[r²SCAN] ordered K0.5Na0.5Ba0.5Sr0.5Ir3Ge3 [Pmm2]: unit cell volume (32 atoms) = 674.2 Å³, volume per atom = 21.07 Å³